First-principles data

When NiAs-type IrSb is calculated with PBEsol+SOC, the Tc with μ* = 0.10 is 5.7 K and the Tc with μ* = 0.16 is 3.7 K.